Calculated properties

At the r2SCAN+rVV10 level, monoclinic AgMg3Pd(PO4)3 in No. 15 shows a unit cell volume of 886.4 Å³ and a number of formula units Z of 4.

At the DFT (r2SCAN) level, Cd2Hg8SeS3Te6 in Pm shows a conventional cell volume of 639.3 Å³ and a number of formula units Z of 1.

At the SevenNet-l3i5 (machine-learned potential) level, BaZrAu2Ga2 in Amm2 shows a cell volume (12 atoms) of 287.8 Å³.

At the PET-OMAD-S (machine-learned potential) level, tetragonal SrAl2SnO6 in No. 123 shows a unit-cell volume (Z = 1) of 102.3 Å³.

At the DFT (r2SCAN) level, α-CaAlF5 in No. 15 shows a unit cell volume (Z = 4) of 365.7 Å³.

According to DFT (r2SCAN), hexagonal Cs2PtGe3 in No. 189 has a conventional cell volume of 201.3 Å³ and a number of formula units Z of 1.

According to optB88-vdW, tetragonal scheelite BiVO4 has a unit cell volume (24 atoms) of 318.7 Å³.

According to PET-OMat-S (machine-learned potential), tetragonal BaAg2PbSi in No. 107 has a unit-cell volume (10 atoms) of 258.2 Å³ and a volume per atom of 25.82 Å³.

At the HISS level, tetragonal Zr2CuH2 in No. 139 (remark: doubtful: it relaxed to a cell whose proportions differ from the given one's by over 8%) shows a unit cell volume (10 atoms) of 124.4 Å³.

According to DFT (r2SCAN), monoclinic InBi in No. 12 has a conventional cell volume of 119.6 Å³ and a number of formula units Z of 2.

According to RPBE, rhombohedral CdHgTe2 in No. 160 has a cell volume (hexagonal axes) of 459.3 Å³ and a number of formula units Z of 3.

According to r2SCAN+rVV10, Nd6DySe8 in Fm-3m has a unit-cell volume (60 atoms) of 1654 Å³.